Calculated properties

## Cs6TlGaSb4 in P-1
DFT-r2SCAN results
maximum directional lattice thermal conductivity at 300 K from the Boltzmann transport equation with r2SCAN: 0.21 W/m-K

## A-lanthana, Zr incorporated on the La sublattice complexed with N incorporated on the O sublattice
DFT-HSE06 results
remark: the host may rearrange around N_O–Zr_La(+6); N_O–Zr_La(+6) may not be converged; the host may rearrange around N_O(+7); N_O(+7) may not be converged
association energy (positive = bound) for Fermi level at the host's own trapped hole's level: -0.13 eV

## SrWN$_{3}$ in No. 1
DFT-r2SCAN results
bulk modulus B: 114 GPa

## MgPd2Ag2 in C2/m
DFT-r2SCAN results
Pd 4d partial density of states at the Fermi level per eV per Pd atom: 0.24
Ag 4d partial density of states at the Fermi level per eV per Ag atom: 0.045

## Ca3Cu2Zn2As4 in P-3m1
r2SCAN + SOC results
remark: The undoped crystal's own electrons and holes change the coefficient by 10 μV/K or more up to 10¹⁸ per cm³ at 300 K, up to 10¹⁹ at 600 K and up to 10²⁰ at 900 K, and the second set's often at heavier doping and lower temperature too. Those values hang on the gap, and on giving electrons and holes the same relaxation time. r2SCAN usually makes a gap too narrow. HSE06 gives these bands a gap of 0.61 eV
undoped electrical conductivity over relaxation time at 300 K: 0.058 ×10¹⁸ per Ω m s
undoped electrical conductivity over relaxation time at 600 K: 0.88 ×10¹⁸ per Ω m s
undoped electrical conductivity over relaxation time at 900 K: 3.0 ×10¹⁸ per Ω m s

## Sc$_{2}$FePd in No. 123
DFT-r2SCAN results
min. optical phonon freq. at Γ (imag. as negative): 145.2 cm^-1

## TiIrSi in Pnma
DFT-HSE06 results
mean atomic volume: 14.3 Å^3/atom

## LiGaW$_{2}$O$_{8}$ in No. 13, Si incorporated on the Ga sublattice
r2SCAN with HSE06 band edges results
remark: further charges may be stable
zero-phonon line (ZPL) for hole capture at q = 0: 3.76 eV
Franck–Condon shift for hole capture at charge 0: 0.93 eV
average vibrational quantum for hole capture by a center of charge 0: 78 meV
lower limit on the Huang–Rhys factor for hole capture by a center of charge 0: 11.9
classical hole capture barrier (q = 0): 2.15 eV
PL band maximum ħω_max for radiative capture of a VBM hole in charge state 0: 2.83 eV

## ordered In$_{0.75}$Al$_{0.25}$N in No. 8, N antisite on the Al site
DD-RSH-CAM results
transition level ε(2+/+) measured from the VBM: 1.29 eV
transition level ε(2+/+) measured down from the CBM: 0.24 eV

## La$_{8}$AsP$_{3}$S$_{4}$ in No. 166
r2SCAN+rVV10 results
R(450 nm): 28 %
R(550 nm): 23 %
R(633 nm): 13 %
R(650 nm): 11 %

## WMo$_{3}$Te$_{4}$S$_{4}$ in No. 187, temperature: 600 K
r2SCAN+rVV10 results
median group velocity v$_{g}$ of the heat carriers in the most thermally resistive direction: 1.5 km s⁻¹
median lifetime of phonons carrying heat along the worst-conducting direction: 49 ps

## MgScRuCu in No. 216
revTPSS results
DOS near E$_{F}$ (about ±0.2 eV): 0.317 states/eV per atom
average Fermi velocity: 4.137 10⁵ m/s

## LiGa(NH$_{2}$)$_{4}$ in No. 14
r2SCAN+rVV10 results
elastic constant C$_{46}$: 0.3 GPa

## Ba2Sr2La2Cu6O13 in Fmm2
r2SCAN+U results
n(Cu 3d) per atom summed over filled states: 9.2
occupied Cu 3d band centre relative to the VBM: -3.65 eV
n(O 2p) per atom summed over filled states: 5.1
occupied O 2p band centre relative to the VBM: -2.29 eV

## RbTiO(PO4) in Pna21
r2SCAN+D4 results
heat of formation: -2.88 eV per atom

## SrNiZn$_{3}$ in No. 63
DFT-r2SCAN results
(ρλ)_max (worst transport axis): 22.5 ×10⁻¹⁶ Ω m²

## MoNi3 in Pmmn
DFT-r2SCAN results
N(E$_{F}$): 0.75 per eV per atom

## Y$_{2}$AlGe in No. 38
DFT-r2SCAN results
total magnetic moment per atom: 0.00 μB per atom

## C$_{11}$H$_{9}$F$_{2}$NO$_{3}$ in No. 4
r2SCAN+rVV10 results
m$_{h}$* (∥ b): 13 m₀
effective hole mass along a direction tilted 3° from the normal to the b–c plane: 41 m₀
m* of holes at 3° from the c-axis: 48 m₀

## Co$_{2}$GaSe$_{4}$ in No. 227
DFT-r2SCAN results
magnetisation μ$_{0M}$: 0.088 T
degree of spin polarisation at the Fermi energy: 100 %

## Co$_{3}$Pt deposited on a-ZrO$_{2}$
r2SCAN with HSE06 band edges results
remark: a learned potential made the glass; doubtful
p-type SBH: 3.384 eV

## amorphous SiN (ρ = 2.854 g/cm³)
r2SCAN+rVV10 results
remark: a learned potential made the glass
clamped-ion relative permittivity: 6.12
static dielectric constant κ: 11.0

## In$_{0.6875}$Ga$_{0.3125}$As$_{0.5625}$P$_{0.4375}$/In$_{0.4375}$Al$_{0.5625}$As$_{0.75}$P$_{0.25}$ heterojunction on InP(001)
HSE06 + SOC results
conduction band offset (second layer relative to the first layer): 0.605 eV
valence band offset (first layer relative to the second layer): 0.180 eV
theoretical E$_{g}$(first layer): 0.884 eV
theoretical E$_{g}$(second layer): 1.67 eV

## AgSc(SeO$_{4}$)$_{2}$ in No. 148
DFT-r2SCAN results
heat of formation: -1.29 eV per atom

## orthorhombic barium orthosilicate in No. 62
DFT-r2SCAN results
EFG V$_{zz}$ (Si): 0.93 ×10²¹ V/m²
asymmetry parameter of the electric field gradient at Si: 0.69

## Pt2Ni2CuRu3 in Fmmm
DFT-PBEsol results
bulk modulus B: 277 GPa

## Hf2CrN in R-3m
DFT-HSE06 results
min. optical phonon freq. at Γ (imag. as negative): 96.67 cm^-1

## SrMg$_{2}$F$_{6}$ in No. 162
DFT-r2SCAN results
bulk modulus divided by modulus of rigidity: 2.20
v$_{l}$: 5.91 km s⁻¹
shear sound velocity: 3.14 km s⁻¹
mean sound speed: 3.51 km s⁻¹
Debye temperature: 438 K
minimum lattice thermal conductivity κ$_{min}$: 1.2 W/m-K

## SnGe$_{2}$S$_{5}$Te in No. 1
SOGGA results
remark: doubtful: the gap is so narrow that the bands may be inverted
CBM effective mass: 0.37 m₀

## BaIrZn$_{2}$In in No. 123
DFT-r2SCAN results
n(In 5s) per atom summed over filled states: 1.5
centre of gravity of the occupied In 5s states with respect to the Fermi energy: -5.84 eV
n(In 5p) per atom summed over filled states: 2.7
centre of gravity of the occupied In 5p states with respect to the Fermi energy: -2.57 eV

## diplatinum silicide in No. 189, Cr incorporated on the Si sublattice (site 1 of 2), 16.7% Cr substitution
DFT-r2SCAN results
remark: doubtful: it relaxed to a cell whose proportions differ from the given one's by over 8%
DOS near E$_{F}$ (about ±0.4 eV): 0.407 states/eV per atom
spin polarisation near the Fermi level: 35.04 %
net spin magnetic moment per cell: 3.13 Bohr magnetons
largest local magnetic moment (spin contribution): 3.114 Bohr magnetons

## Nb3WIr2Pt6 in Pmm2
DFT-r2SCAN results
heat of formation: -0.63 eV per atom